DFT results

* AgTl2AlF6 (Fm-3m): HSE06 unit-cell volume (40 atoms) 635.6 Å³, volume per atom 15.89 Å³
* PbSi4CGe4 (R3m): PBE unit cell volume (hexagonal axes, 30 atoms) 639.1 Å³
* Y3Ga2 (P4/mbm): r2SCAN unit cell volume (10 atoms) 254.0 Å³
* YZrCu2Al2 (P-6m2): SOGGA11 unit cell volume (Z = 1) 116.7 Å³
* NaMoSbO6 (P63): r2SCAN+U unit cell volume 264.1 Å³, number of atoms in the cell 18
* SnHfSiO6 (P2): revPBE unit cell volume (Z = 1) 185.9 Å³
* CsNaHgSe2 (I-4m2): r2SCAN volume of the unit cell (10 atoms) 309.1 Å³
* VCu3 (I4/mmm): HSE06 volume of the conventional unit cell 96.97 Å³, number of atoms in the cell 8
* WMoTa2S8 (P3m1): PBE+D3(BJ) volume of the conventional unit cell 217.0 Å³, number of formula units Z 1
* Cu2Ag (P63/mmc): PET-OMAD-S (machine-learned potential) volume of the unit cell (6 atoms) 80.63 Å³
* AuPbSn (P63mc): r2SCAN+rVV10 unit cell volume 155.5 Å³, number of formula units Z 2
* SnHgSe2 (R3m): LDA cell volume V (hexagonal axes, 12 atoms) 335.7 Å³